* Ni7PtCoFe3 (#47): r²SCAN unit cell volume 136.3 Å³, number of atoms in the cell 12, volume per atom 11.36 Å³
* pyrochlore yttrium hafnate (#227): r2SCAN+D3(BJ) unit cell volume 1135 Å³, number of atoms in the cell 88
* MgGe2O5 (#2): r2SCAN+rVV10 unit cell volume (16 atoms) 160.6 Å³
* BiV15 (#221): GGA-PBEsol unit cell volume (Z = 1) 217.8 Å³